Simulation summary

Hg2GeSiP4 (space group I-4) was studied in the study of doping limits (r2SCAN+rVV10, against HSE06's band edges), where its n-type doping limit below the conduction band minimum equals 0.23 eV, its Fermi-level limit for hole doping, measured upward from the top of the valence band equals 0.17 eV and its lesser of the p-type doping limit above E_V and the n-type doping limit below E_C equals 0.17 eV.
Within DFT-r2SCAN, ZnPtSr (space group P63/mmc) is found to have a shear elastic modulus of 25.7 GPa, a Young modulus of 68.2 GPa, a Poisson's ratio of 0.33, a crystal density of 8.20 g cm⁻³, a bulk modulus of 59.6 GPa and a universal anisotropic index of 0.42.
AgF2 (space group Cmce) was studied in r2SCAN+rVV10, where its closest Ag–F contact distance equals 2.09 Å.
Within DFT-r2SCAN, the 193Ir Mössbauer spectrum of Nb2Ir2SnGe (space group Pm) is found to have an average isomer shift relative to Ir metal of 1.13 mm/s.
NbGe2 on O-terminated diamond(001) was studied in r2SCAN with HSE06 band edges (remark: this method failed its lab check), where its n-SBH equals 3.23 eV and its p-SBH equals 2.07 eV.
Ga4Al4Sb5As3 (space group P3m1) was studied in PBE0-1/3, where its theoretical min. direct gap equals 1.372 eV.
Ag2LiIBr6 (space group P1) was studied in r2SCAN+rVV10, where its theoretical E_g^dir (with SOC) equals 0.79 eV.
Ga2RuLa (space group P21/m) was studied in DFT-r2SCAN, where its theoretical energy gap equals 0.00 eV.